Computed values

CsInTe2 (C2/c) by PBE+D3 (remark: it relaxed far from the starting structure) => enthalpy of formation -0.70 eV per atom
KAlVBr6 (P-31c) by r2SCAN+U+rVV10 => mh* (ab plane) 11 mₑ
C14H9ClF2O2S (P-1) by r2SCAN+rVV10 => EFG Vzz (S) -1.23 ×10²¹ V/m², quadrupole asymmetry parameter for sulfur 0.15, abs(CQ) for S 2.07 MHz, highest NQR transition frequency for S 1.04 MHz, EFG Vzz (Cl) 35.0 ×10²¹ V/m², quadrupole asymmetry parameter for chlorine 0.12
Ga2S3 (Cmc21), at 300 K by r2SCAN+rVV10 => cutoff frequency for 50% of the phonon heat transport 41 cm-1, cutoff frequency for 90% of the phonon heat transport 126 cm-1
NaBaZrF7 (Pnma) by r²SCAN => average vibrational frequency of the sodium atoms 172 cm-1, average vibrational frequency of the barium atoms 98 cm-1, average vibrational frequency of the zirconium atoms 252 cm-1, average vibrational frequency of the fluorine atoms 285 cm-1
ZnZr in contact with HfO2 by r2SCAN with HSE06 band edges (remark: a learned potential made the glass; doubtful) => barrier height ΦBp 4.248 eV
Sr2MoAgO6 (C2/m) by r²SCAN => cell volume per atom 13.7 Å³ per atom
CoGaTeO6 (P42nm), 600 K by r2SCAN+U => Λ_median of heat-carrying phonons 43 nm, median speed of heat-carrying phonons 4.2 km s⁻¹, median heat-carrier lifetime 7.9 ps
BaInGeF (P4/nmm) by HSE06 + SOC => conductivity-to-relaxation-time ratio (undoped, a direction, 300 K) 150 ×10¹⁸ per Ω m s, conductivity-to-relaxation-time ratio (undoped, a direction, 600 K) 160 ×10¹⁸ per Ω m s, conductivity-to-relaxation-time ratio (undoped, a direction, 900 K) 170 ×10¹⁸ per Ω m s
BeZrO3 on top of 4H-SiC by r2SCAN with hybrid band edges (remark: a learned potential made the glass; this method failed a lab check: barrier for electrons) => CBM of the insulator relative to the semiconductor 0.742 eV
L21 MnCo2Ge, substitutional Cu impurity at the Ge site, on 1 of 8 sublattice sites by r2SCAN+rVV10 => substitution energy 2.06 eV
Zr2IrPt5 (Pbam) by r²SCAN => EFG Vzz (Zr) -0.47 ×10²¹ V/m², quadrupole asymmetry parameter for zirconium 0.50, abs(CQ) for Zr 1.98 MHz, highest NQR transition frequency for Zr 0.569 MHz
C12H32Cl2CuN4O8 (P-1) by r2SCAN+rVV10 => ΔE_hull 435 meV per atom, atomization energy per atom 3.87 eV per atom, theoretical density 1.64 g/cc
tetragonal W5Si3 (100)/ferroelectric orthorhombic HfO2 (100) junction by r2SCAN+rVV10 => minimum distance across the interface d_min 1.99 Å, interfacial dipole -0.03 eV
filled skutterudite CeFe4Sb12 by r²SCAN => spin polarisation at the Fermi level 100 %
MnGeTeO6 (P-31c) by HSE06+D3 => cell volume per atom 11.0 Å³ per atom